DFT results

Ba₂CuF₆ (Cmce, No. 64) | r2SCAN+U | conventional cell volume (36 atoms) 544.7 Å³
LiCuH₂ (P6₃/mmc, No. 194) | MACE-MPA-0 (machine-learned potential) | volume of the unit cell (8 atoms) 60.71 Å³ | volume per atom 7.589 Å³
Na2BaCoV2O8 (P-3) | r2SCAN+U | unit-cell volume (14 atoms) 186.2 Å³
K2NaCrF6 (Fm-3m) | LAK | volume of the conventional unit cell (Z = 4) 551.8 Å³
ZrVB4 (Immm) | r2SCAN+SOC | unit-cell volume 109.4 Å³ | number of atoms in the cell 12 | volume per atom 9.120 Å³
TaMo (Cmmm) | DFT (r2SCAN) | cell volume 66.74 Å³ | number of atoms in the cell 4
α-caesium perrhenate (I4₁/amd, No. 141) | PET-OMat-S (machine-learned potential) | unit-cell volume 555.8 Å³ | number of atoms in the cell 24
MoSi₂O₇ (C2, No. 5) | DFT (r2SCAN) | conventional cell volume 312.0 Å³ | number of formula units Z 2
K2Mn2(P2O7)F2 (Pbcn) | r2SCAN+U | unit-cell volume (Z = 4) 830.4 Å³ | volume per atom 13.84 Å³
Mg2Cd3Te5 (I-4m2) | r2SCAN+D3(BJ) | unit-cell volume 680.6 Å³ | number of atoms in the cell 20 | volume per atom 34.03 Å³
SrMgCd₅ (I-4m2, No. 119) | r2SCAN+D4 | unit cell volume 327.9 Å³ | number of formula units Z 2 | volume per atom 23.42 Å³
Y₂ScGaN₄ (Pmmm, No. 47) | MACE-MPA-0 (machine-learned potential) | unit cell volume 104.0 Å³ | number of formula units Z 1
NbNO (I4₁md, No. 109) | PET-OMAD-S (machine-learned potential) | unit cell volume 156.1 Å³ | number of atoms in the cell 12
In7Bi (P-6m2) | PET-MAD-S 1.6 (machine-learned potential) | unit cell volume (Z = 1) 216.8 Å³
Sc₂Ni₃ZnSb₃ (Imm2, No. 44) | r2SCAN+rVV10 | unit-cell volume (Z = 2) 326.3 Å³
Ni7Ga (I4/mmm) | hybrid DFT (HSE06) (remark: doubtful) | unit-cell volume (16 atoms) 178.1 Å³ | volume per atom 11.13 Å³
LaHfGe (Fmmm, No. 69) | DFT (r2SCAN) | unit cell volume 604.7 Å³ | number of formula units Z 8
MnTiNbAu (Cmm2, No. 35) | PET-OMat-S (machine-learned potential) | volume of the unit cell (Z = 2) 131.2 Å³
InGa₂N₃ (Cm, No. 8) | DFT (PBEsol) | cell volume V (Z = 4) 304.3 Å³ | volume per atom 12.68 Å³
Li₁₆Ga₁₅AlO₃₂ (R-3m, No. 166) | DFT (r2SCAN) | cell volume (hexagonal axes) 1674 Å³ | number of formula units Z 3 | volume per atom 8.720 Å³
ordered Bi₂Se₀.₅Te₂.₅ (Imm2, No. 44) | SevenNet-0 (machine-learned potential) | volume of the unit cell 672.8 Å³ | number of atoms in the cell 20
MgZn2As2 (P-3m1) | hybrid DFT (HSE06) | volume of the conventional unit cell (5 atoms) 96.25 Å³
ScSb₃Te₆ (P2₁/m, No. 11) | HSE06+D3 | conventional cell volume (Z = 2) 594.2 Å³
orthorhombic calcium ferrate(IV) | DFT (r2SCAN) | unit cell volume 210.8 Å³ | number of atoms in the cell 20 | volume per atom 10.54 Å³
Cs₂PdH₃Cl (Amm2, No. 38) | AM05 | unit cell volume 358.5 Å³ | number of formula units Z 2
Mg4Rh2ZnSn (P-4m2) | r2SCAN+rVV10 | cell volume V (Z = 1) 131.4 Å³
VNbTe₅ (Amm2, No. 38) | PET-OMat-S (machine-learned potential) | volume of the conventional unit cell (Z = 2) 490.0 Å³
Sr₂CaSbBr₂Cl (P4/mmm, No. 123) | PBEsol+D3 | unit-cell volume 234.1 Å³ | number of atoms in the cell 7
NaMg2Zr2C (P-3m1) | DFT (r2SCAN) | unit-cell volume (6 atoms) 131.2 Å³
LaPdAuSn2 (P4/nmm) | vdW-DF-C09 | volume of the unit cell (Z = 2) 231.3 Å³ | volume per atom 23.13 Å³
KCoMnF₇ (P-1, No. 2) | r2SCAN+U | unit cell volume (Z = 2) 269.4 Å³ | volume per atom 13.47 Å³
Ag8Cu (C2/m) | PET-OMat-S (machine-learned potential) | volume of the conventional unit cell 309.5 Å³ | number of atoms in the cell 18 | volume per atom 17.19 Å³